Simulation summary

formula, symmetry, case, method, remark, result
BaPuO4, Pbcm, -, r²SCAN+U, -, volume 15.9 Å³ per atom
yttrium dodecaboride, Fm-3m, -, r2SCAN meta-GGA, -, energy of formation -0.27 eV per atom
RbPb2CeBr8, P2/m, -, r²SCAN+U shifted to the HSE06 gap, -, onset of direct absorption at 1 per μm 4.85 eV; computed onset above band gap 1.00 eV; onset of direct absorption at 10 per μm 5.65 eV; direct absorption at 589 nm 0.00 per μm; efficiency of an ideal solar cell 0.5 μm thick by direct absorption 0.0 %
RhSbAs, P2_1/c, "point defect N_As, optimal growth conditions for forming the defect", r²SCAN with HSE06 band edges, -, formation energy with Fermi level at valence band top (charge 0) 3.50 eV
ScZr2Co9, R-3m, -, r2SCAN meta-GGA, -, energy of formation -0.17 eV per atom
rhombohedral BaTiF6(11-20) with a rhombohedral Sb(0001) overlayer, -, -, r²SCAN+rVV10, this method failed a lab check: work of separation, work of separation 0.20 J/m²
Fr2MgF4, I4/mmm, -, r2SCAN meta-GGA, -, hole mass (in the ab plane) 1.9 m_e
AgIn, Pmmn, -, r2SCAN meta-GGA, -, energy of formation 0.00 eV per atom
SrGa3Al, I4mm, -, r2SCAN meta-GGA, -, resistivity times mean free path along worst axis 51.5 ×10⁻¹⁶ Ω m²
SbP3O9, C222_1, -, r2SCAN meta-GGA, signs depend on the cell's orientation, second-harmonic coefficient (d14) -0.40 pm/V
"R-3m RbSmO2(0001) on P42/mnm TiO2(100), fit 2", -, -, r²SCAN+rVV10, -, work of separation 0.470 J/m²; shortest distance across 2.96 Å; interface dipole -3.77 eV
LiNdGe, P-62m, -, r2SCAN meta-GGA, -, plasma frequency 0.56 eV; rms Fermi velocity 3.84 ×10⁵ m/s; resistivity times mean free path 720 ×10⁻¹⁶ Ω m²; lowest plasma frequency 0.37 eV; highest plasma frequency 0.81 eV; resistivity times mean free path along best axis 396 ×10⁻¹⁶ Ω m²
"melt-quenched amorphous SiO2–BaO (61 mol% SiO2, 39 mol% BaO)", -, -, r²SCAN+rVV10, a learned potential made the glass, density 3.83 g/cm³
MgPd5Zn2, I4/mmm, -, r2SCAN meta-GGA, -, electron phonon coupling lambda 0.10; three lowest branches share of lambda 35 %; superconducting temperature 0.00 K; superconducting temperature anisotropic 0.00 K; Sommerfeld coefficient with phonon enhancement 3.6 mJ/(K² mol of formula units); states of both spins at Fermi level 0.17 per eV per atom
RbFeTiS3, Cmcm, -, r²SCAN shifted to the HSE06 gap, -, refractive index at long wavelengths 3.43; electronic permittivity 11.8; birefringence at long wavelengths 1.821; birefringence at 589 nm 1.182; onset of direct absorption at 1 per μm 1.28 eV
dicesium chromate, Pnma, -, r2SCAN meta-GGA, -, bulk modulus 25 GPa
Ni2Sn, P6_3/mmc, -, BEEF-vdW, -, net moment 0.00 μB per atom
Bi4Ta3O14, C2/c, -, HSE06 hybrid DFT, -, computed gap of one spin 4.37 eV
WFe2Ni, I-4m2, -, r²SCAN+rVV10, -, net moment 0.83 μB per atom
Ho2NiB4O10, P2_1/c, 300 K, r²SCAN+U, -, median free path (heat carriers) 100 nm; median speed (heat carriers) 3.7 km/s; median lifetime (heat carriers) 28 ps
CoPt6Ni5, Cmmm, -, EAM (force field), without LO-TO splitting, top optical phonon 245 cm⁻¹
Be8CoIrAl2, P-4m2, -, PET-MAD-S 1.6 (machine-learned potential), -, volume 9.1 Å³ per atom
InCrF3, P-1, -, r²SCAN+U+rVV10, -, elastic constant (C45) 4.9 GPa; elastic constant (C46) -4.9 GPa; elastic constant (C56) 2.5 GPa
Mg4Pt2GaAl, P-6m2, -, r2SCAN meta-GGA, -, wavelength (dip in reflectance) 650 nm; reflectance (dip in reflectance) 51 %